Simulation summary

Q: What does DFT-r2SCAN give for MgNiIr2B [P4/mmm, no. 123]?
A: The avg. Bader vol. (Mg) is 5.3 Å^3, the avg. Bader vol. (Ni) is 12.1 Å^3, the avg. Bader vol. (Ir) is 20.7 Å^3 and the avg. Bader vol. (B) is 5.9 Å^3.

Q: What does r²SCAN+U give for Na2NiGaO4 [P2/m, no. 10]?
A: The avg. Bader vol. (Na) is 7.5 Å^3, the avg. Bader vol. (Ni) is 8.0 Å^3, the avg. Bader vol. (Ga) is 7.1 Å^3 and the avg. Bader vol. (O) is 12.6 Å^3.

Task: estimate the DFT-r2SCAN result for Ti3VFe2 [P4/mmm, no. 123].
Answer: avg. Bader vol. (Ti) 10.4 Å^3, avg. Bader vol. (V) 16.9 Å^3 and avg. Bader vol. (Fe) 17.1 Å^3

Task: estimate the r²SCAN+U result for BaCoPuO5 [C2/c].
Answer: avg. Bader vol. (Ba) 24.9 Å^3, avg. Bader vol. (Co) 12.0 Å^3, avg. Bader vol. (Pu) 13.9 Å^3 and avg. Bader vol. (O) 15.7 Å^3

Task: estimate the DFT-r2SCAN result for SrCu2Ag [R3m, no. 160].
Answer: avg. Bader vol. (Sr) 21.3 Å^3, avg. Bader vol. (Cu) 19.6 Å^3 and avg. Bader vol. (Ag) 25.8 Å^3

Task: estimate the DFT-r2SCAN result for Sc2InN [P63/mmc, no. 194].
Answer: avg. Bader vol. (Sc) 11.1 Å^3, avg. Bader vol. (In) 31.4 Å^3 and avg. Bader vol. (N) 15.1 Å^3

Q: What does r²SCAN+rVV10 give for W3MoTe2Se2S4 [P3m1, no. 156]?
A: The avg. Bader vol. (W) is 14.4 Å^3, the avg. Bader vol. (Mo) is 13.0 Å^3, the avg. Bader vol. (Te) is 26.7 Å^3, the avg. Bader vol. (Se) is 23.7 Å^3 and the avg. Bader vol. (S) is 22.0 Å^3.

Q: What does r²SCAN+rVV10 give for Na2TeBr6 [R-3, no. 148]?
A: The avg. Bader vol. (Na) is 9.5 Å^3, the avg. Bader vol. (Te) is 19.7 Å^3 and the avg. Bader vol. (Br) is 39.1 Å^3.

Q: What does DFT-r2SCAN give for Tl2CrTi2S6 [P-1, no. 2]?
A: The avg. Bader vol. (Tl) is 29.0 Å^3, the avg. Bader vol. (Cr) is 9.6 Å^3, the avg. Bader vol. (Ti) is 9.2 Å^3 and the avg. Bader vol. (S) is 25.6 Å^3.

Task: estimate the DFT-r2SCAN result for pentasodium aluminate [Pmmn, no. 59].
Answer: avg. Bader vol. (Na) 9.1 Å^3, avg. Bader vol. (Al) 3.7 Å^3 and avg. Bader vol. (O) 21.5 Å^3

Q: What does DFT-r2SCAN give for In8Sn2Bi [C2/m]?
A: The avg. Bader vol. (In) is 26.8 Å^3, the avg. Bader vol. (Sn) is 28.6 Å^3 and the avg. Bader vol. (Bi) is 34.7 Å^3.

Q: What does DFT-r2SCAN give for Heusler TmAu2In?
A: The avg. Bader vol. (Tm) is 14.5 Å^3, the avg. Bader vol. (Au) is 24.2 Å^3 and the avg. Bader vol. (In) is 18.5 Å^3.

Task: estimate the DFT-r2SCAN result for SrSi(PO4)2 [C2/m, no. 12].
Answer: avg. Bader vol. (Sr) 17.3 Å^3, avg. Bader vol. (Si) 2.4 Å^3, avg. Bader vol. (P) 2.7 Å^3 and avg. Bader vol. (O) 14.3 Å^3

Q: What does DFT-r2SCAN give for Ca2Ir2ZnAl3 [Cm]?
A: The avg. Bader vol. (Ca) is 14.4 Å^3, the avg. Bader vol. (Ir) is 36.9 Å^3, the avg. Bader vol. (Zn) is 19.2 Å^3 and the avg. Bader vol. (Al) is 12.5 Å^3.

Task: estimate the DFT-r2SCAN result for TlAgBeF4 [P21/m, no. 11].
Answer: avg. Bader vol. (Tl) 25.9 Å^3, avg. Bader vol. (Ag) 18.2 Å^3, avg. Bader vol. (Be) 1.3 Å^3 and avg. Bader vol. (F) 13.8 Å^3

Q: What does r²SCAN+rVV10 give for AsTe2 [P21, no. 4]?
A: The avg. Bader vol. (As) is 23.2 Å^3 and the avg. Bader vol. (Te) is 34.9 Å^3.

Q: What does DFT-r2SCAN give for ordered Hf0.5Zr0.5Zn [P4/mmm, no. 123]?
A: The avg. Bader vol. (Hf) is 17.1 Å^3, the avg. Bader vol. (Zr) is 16.4 Å^3 and the avg. Bader vol. (Zn) is 19.2 Å^3.

Task: estimate the DFT-r2SCAN result for Sc5Ga [Cm, no. 8].
Answer: avg. Bader vol. (Sc) 21.0 Å^3 and avg. Bader vol. (Ga) 32.6 Å^3

Q: What does DFT-r2SCAN give for Pt2P [Cmc21, no. 36]?
A: The avg. Bader vol. (Pt) is 17.0 Å^3 and the avg. Bader vol. (P) is 12.1 Å^3.

Q: What does DFT-r2SCAN give for MoFe2B4 [Immm, no. 71]?
A: The avg. Bader vol. (Mo) is 11.0 Å^3, the avg. Bader vol. (Fe) is 9.1 Å^3 and the avg. Bader vol. (B) is 7.3 Å^3.

Task: estimate the r²SCAN+rVV10 result for AcS2 [P21/c, no. 14].
Answer: avg. Bader vol. (Ac) 23.2 Å^3 and avg. Bader vol. (S) 26.3 Å^3

Task: estimate the DFT-r2SCAN result for PtSn2 [Pnnm, no. 58].
Answer: avg. Bader vol. (Pt) 24.7 Å^3 and avg. Bader vol. (Sn) 23.0 Å^3

Q: What does DFT-r2SCAN give for Nb3NiB7 [Cmcm, no. 63]?
A: The avg. Bader vol. (Nb) is 11.8 Å^3, the avg. Bader vol. (Ni) is 8.8 Å^3 and the avg. Bader vol. (B) is 8.0 Å^3.

Q: What does DFT-r2SCAN give for NiIr8 [I4/mmm]?
A: The avg. Bader vol. (Ni) is 9.8 Å^3 and the avg. Bader vol. (Ir) is 14.4 Å^3.